Calculations on Ca2MgAu4Ga3 (P-4m2) with r2SCAN+SOC yield a unit cell volume (Z = 1) of 205.5 Å³ and a volume per atom of 20.55 Å³.